formula  symmetry  functional  result
LaSc2In3  P4/mmm, tetragonal  WC  unit cell volume 144.9 Å³; number of formula units Z 1
TiSnS2Se2  Pm, monoclinic  r2SCAN+D3(BJ)-ATM  unit-cell volume 139.3 Å³; number of formula units Z 1